Calculated properties

| Formula | Space group | System | Method | Remark | Result |
|---|---|---|---|---|---|
| FeB-type titanium monosilicide | - | As at infinite dilution | DFT (r2SCAN) | it replaces Si; with a chemical potential of -0.59 eV for the replaced atom | heat of solution from its element -0.34 eV |
| AlTi7N8 | #225 | S at infinite dilution | DFT (r2SCAN) | it replaces N; with a chemical potential of -2.84 eV for the replaced atom | heat of solution from its element 0.36 eV |
| EuCdPb | #186 | Pd at infinite dilution | DFT (r2SCAN) | it replaces Cd; with a chemical potential of -0.29 eV for the replaced atom | heat of solution from its element -0.66 eV |
| Ti5Ge3 | #193 | dilute B_Ge | DFT (r2SCAN) | with a chemical potential of -1.94 eV for the replaced atom | heat of solution from its element -0.80 eV |
| Ta2Ni21B6 | Fm-3m | dilute O solute on B's site | DFT (r2SCAN) | with a chemical potential of -1.04 eV for the replaced atom | heat of solution from its element 0.20 eV |
| dihafnium silicide | #140 | dilute B_Si | DFT (r2SCAN) | with a chemical potential of -2.37 eV for the replaced atom | heat of solution from its element -0.79 eV |
| Ti6Si2B | P-62m | dilute Co solute | DFT (r2SCAN) | it replaces B; with a chemical potential of -1.97 eV for the replaced atom | heat of solution from its element 0.07 eV |
| Y2Ir2O7 | Fd-3m | dilute Cu solute | DFT (r2SCAN) | it replaces Y; with a chemical potential of -8.17 eV for the replaced atom | heat of solution from its element 0.00 eV |
| rocksalt titanium carbide | #225 | Ge at infinite dilution | DFT (r2SCAN) | it replaces C; with a chemical potential of -0.93 eV for the replaced atom | heat of solution from its element 2.68 eV |
| VCr2C | #63 | Cu at infinite dilution | DFT (r2SCAN) | it replaces V; with a chemical potential of -1.2 eV for the replaced atom | heat of solution from its element 0.70 eV |
| CoSn3 | #64 | Mn at infinite dilution | DFT (r2SCAN) | it replaces Co; with a chemical potential of 0.0 eV for the replaced atom | heat of solution from its element -0.02 eV |
| V8C7 | P4332 | dilute O solute on C's site | DFT (r2SCAN) | with a chemical potential of 0.0 eV for the replaced atom | heat of solution from its element -2.42 eV |
| Cr3PdN | #115 | Cu at infinite dilution | DFT (r2SCAN) | it replaces Pd; with a chemical potential of -0.3 eV for the replaced atom | heat of solution from its element 0.48 eV |
| CaPdIn2 | #63 | Rh at infinite dilution | DFT (r2SCAN) | it replaces Pd; with a chemical potential of -1.08 eV for the replaced atom | heat of solution from its element -0.78 eV |
| dinickel boride | #140 | P at infinite dilution | DFT (r2SCAN) | it replaces B; with a chemical potential of -0.66 eV for the replaced atom | heat of solution from its element -0.64 eV |
| Ti7TaC8 | Fm-3m | dilute La solute | DFT (r2SCAN) | it replaces Ti; with a chemical potential of -1.97 eV for the replaced atom | heat of solution from its element 4.99 eV |
| B20 manganese monosilicide | #198 | Ga at infinite dilution | DFT (r2SCAN) | it replaces Si; with a chemical potential of -0.14 eV for the replaced atom | heat of solution from its element 0.48 eV |
| iridium | - | Bi at infinite dilution | DFT (r2SCAN) | it replaces Ir | heat of solution from its element 2.94 eV; heat of solution at saturation 3.02 eV; change of volume 8.3 Å³ per solute atom; strongest binding with a neighbouring vacancy 0.71 eV |
| TiTaN2 | #123 | Co at infinite dilution | DFT (r2SCAN) | it replaces Ta; with a chemical potential of -1.56 eV for the replaced atom | heat of solution from its element -0.24 eV |
| aluminum diboride | #191 | dilute Ba_Al | DFT (r2SCAN) | with a chemical potential of 0.0 eV for the replaced atom | heat of solution from its element 6.22 eV |
| tetragonal Nb3Si | - | Ga at infinite dilution | DFT (r2SCAN) | it replaces Si; with a chemical potential of -1.97 eV for the replaced atom | heat of solution from its element -0.90 eV |
| α-Ti | P63/mmc | dilute Cr solute | DFT (r2SCAN) | it replaces Ti | heat of solution from its element 0.60 eV; heat of solution at saturation 0.60 eV; change of volume -2.0 Å³ per solute atom; solute moment 3.2 μB |
| B33 nitinol | #63 | Ir at infinite dilution | DFT (r2SCAN) | it replaces Ni; with a chemical potential of -0.76 eV for the replaced atom | heat of solution from its element -1.74 eV |
| titanium aluminum carbide 312 MAX phase | - | Co at infinite dilution | DFT (r2SCAN) | it replaces Al; with a chemical potential of -0.78 eV for the replaced atom | heat of solution from its element 1.10 eV |